DFT results

formula, symmetry, method, electronic density of states at the Fermi level N(EF) [per eV per atom]
In11 Pd6 Y5, No. 65, r²SCAN, 0.34
Pt3AlSi5, C2/c, r²SCAN, 0.15
Sb2 Sc6 Zn1, No. 189, r²SCAN, 0.53
Ge2 P1 V6, No. 189, r²SCAN, 0.71